Computed values

BiAuSr (P-6m2)
functional: MS-PBEl
volume of the unit cell (Z = 1): 92.91 Å³
volume per atom: 30.97 Å³

NaPb2Fe2N3 (C2/c)
functional: DFT-PBEsol
unit cell volume (32 atoms): 580.1 Å³

NiGa3V4O16 (P-1)
functional: r2SCAN+U
cell volume (24 atoms): 273.4 Å³

manganese(II) telluride (MnTe) (P6_3/mmc)
functional: SCAN
remark: not the ground state; doubtful: it relaxed to a cell whose proportions differ from the given one's by over 8%
unit cell volume: 99.50 Å³
number of atoms in the cell: 4